Task: estimate the PET-MAD-S 1.6 (machine-learned potential) result for PbF2 in P4_12_12.
Answer: conventional cell volume 215.6 Å³ and number of formula units Z 4

Q: What does r²SCAN give for BiPb in P4/mmm?
A: The conventional cell volume (2 atoms) is 64.26 Å³.

Task: estimate the r2SCAN+U result for TiGaSc2O5 in P2_1/m.
Answer: conventional cell volume 217.8 Å³, number of atoms in the cell 18 and volume per atom 12.10 Å³

Q: What does PBE+D3(BJ) give for NaZn2 in P6/mmm?
A: The conventional cell volume is 53.50 Å³ and the number of atoms in the cell is 3.

Q: What does GGA-PBEsol give for NaSnP in P63mc?
A: The conventional cell volume (Z = 2) is 150.7 Å³.

Q: What does PET-MAD-S 1.6 (machine-learned potential) give for InAgKCsCl6 in P4/nmm?
A: The conventional cell volume is 568.8 Å³, the number of atoms in the cell is 20 and the volume per atom is 28.44 Å³.

Task: estimate the r²SCAN result for InZn2Pt4Hf in P4/mmm.
Answer: conventional cell volume (8 atoms) 129.0 Å³ and volume per atom 16.13 Å³

Task: estimate the GGA-PBEsol result for K2ZnZrS4 in P2/m.
Answer: conventional cell volume 177.4 Å³ and number of atoms in the cell 8

Task: estimate the GGA-PBEsol result for BiKTe2 in R-3m.
Answer: conventional cell volume (hexagonal axes, Z = 3) 431.0 Å³ and volume per atom 35.91 Å³

Task: estimate the GFN1-xTB (tight binding) result for Bi2SbSe4 in Imma (remark: doubtful: it relaxed to a cell whose proportions differ from the given one's by over 8%).
Answer: conventional cell volume (Z = 4) 729.2 Å³

Task: estimate the r²SCAN result for AlZnCu in F-43m.
Answer: conventional cell volume 185.8 Å³, number of formula units Z 4 and volume per atom 15.48 Å³

Q: What does r²SCAN give for SnZrBa2O6 in Fm-3m?
A: The conventional cell volume (Z = 4) is 578.3 Å³.

Task: estimate the r²SCAN result for HgB4O7 in Cmcm.
Answer: conventional cell volume (Z = 4) 402.8 Å³

Q: What does GGA-PBE give for MgSrS2 in R-3m?
A: The conventional cell volume (hexagonal axes, Z = 3) is 270.2 Å³.

Task: estimate the EAM (force field) result for TiTaCu in P4/nmm.
Answer: conventional cell volume (6 atoms) 96.97 Å³

Task: estimate the r²SCAN result for alpha-GeTe in R3m.
Answer: conventional cell volume (hexagonal axes) 165.8 Å³ and number of atoms in the cell 6